We ran r²SCAN on tetragonal CoRh$_{2}$ (P4/nmm) and found that its cell volume (6 atoms) is 77.34 Å³. We ran PET-MAD-S 1.6+D3(BJ) (machine-learned potential) on monoclinic InGa$_{3}$Se$_{4}$ (Cm) and found that its cell volume (16 atoms) is 410.1 Å³.